Computed values

formula  space group  functional  energy above the hull (EAH) [meV/atom]  cohesive energy (E_coh) [eV/atom]  density of states at the Fermi energy [per eV per atom]  unenhanced Sommerfeld coefficient γ [mJ/(mol K²)]  ρ_calc [g/cm3]  formation energy with SOC [eV/atom]
Y2SiTe  R3m  r2SCAN+rVV10  96  5.23  0.10  0.92  5.02  -1.226